Computed values

Task: estimate the r2SCAN+U result for GaCrF6 (space group R-3).
Answer: mass density 4.21 g/cm^3 and signed distance to the hull of all other phases (positive above) 1 meV/atom

Task: estimate the DFT-r2SCAN result for Ga$_2$Au$_2$Sn (space group P3m1).
Answer: mass density 10.18 g/cm^3, average nearest-neighbor distance ⟨d$_{NN}$⟩ 2.675 Å, cell length a 4.176 Å, lattice parameter c 7.043 Å and d$_{avg}$ (Ga site to first-shell neighbours) 2.769 Å

Q: What does DFT-r2SCAN give for amorphous Fe72Si15Zr13 (remark: a learned potential made the glass)?
A: The ρ is 7.03 g/cm^3.

Q: What does DFT-r2SCAN give for Sr2Mo2O5 (space group I4/mmm)?
A: The mass density is 6.03 g/cm^3, the signed distance to the hull of all other phases (positive above) is 65 meV/atom, the energy of cohesion is 5.70 eV per atom and the electronic DOS g(E$_F$) is 0.23 per eV per atom.

Task: estimate the DFT-r2SCAN result for CuZn$_2$Ga (space group P4/mmm).
Answer: mass density 7.715 g/cm^3, average nearest-neighbor distance ⟨d$_{NN}$⟩ 2.501 Å, cell length a 3.343 Å, lattice parameter c 5.084 Å and ⟨d$_{NN}$⟩ (Cu site, 10-fold coordination) 2.640 Å

Q: What does DFT-r2SCAN give for Ce$_4$Ni$_3$Ga$_{16}$ (space group P4/mmm)?
A: The mass density is 7.37 g/cm^3, the signed distance to the hull of all other phases (positive above) is 41 meV/atom, the energy of cohesion is 3.81 eV per atom and the electronic DOS g(E$_F$) is 0.51 per eV per atom.

Q: What does DFT-r2SCAN give for CsBeF$_3$ (space group Pnma)?
A: The mass density is 3.62 g/cm^3.

Q: What does r2SCAN+rVV10 give for glassy Hf$_{0.86}$Ta$_{0.14}$O$_{2.07}$ (remark: a learned potential made the glass)?
A: The ρ is 9.299 g/cm^3, the Young's modulus is 134.622 GPa, the average number of nearest neighbors per cation is 6.440, the average distance between bonded atoms is 2.096 Å and the ΔE$_{form}$ is -3.618 eV per atom.